Simulation summary

## TiPH in P-6m2
r2SCAN results
ε″ (interband, 0.5 eV): 16
ε″ (interband, 0.75 eV): 16
ε″ (interband, 1 eV): 18
ε″ (interband, 1.25 eV): 21
ε″ (interband, 1.5 eV): 26
ε″ (interband, 2 eV): 29

## ScNi2Al in Fm-3m
r2SCAN results
ε″ (interband, 0.5 eV): 30
ε″ (interband, 0.75 eV): 30
ε″ (interband, 1 eV): 49
ε″ (interband, 1.25 eV): 18
ε″ (interband, 1.5 eV): 9.1
ε″ (interband, 2 eV): 9.9

## Cu4Zn3Ga2 in R-3m
r2SCAN results
ε″ (interband, 3 eV): 14
ε″ (interband, 5 eV): 6.0

## VCrZn4 in F-43m
r2SCAN results
ε″ (interband, 0.5 eV): 14
ε″ (interband, 0.75 eV): 9.1
ε″ (interband, 1 eV): 13
ε″ (interband, 1.25 eV): 11
ε″ (interband, 1.5 eV): 14
ε″ (interband, 2 eV): 25